Calculated properties

DFT-r2SCAN run on tetragonal AgZn2GaS4 [I-42m, #121] finished: Raman shift of the strongest line = 347 cm⁻¹, integrated intensity of the strongest Raman line as a percentage of the total = 32, Raman scattering efficiency of the most intense mode = 440 ×10⁻⁹ per cm per sr, sum of the scattering efficiencies of all Raman lines = 1400 ×10⁻⁹ per cm per sr, average electronic dielectric constant = 5.85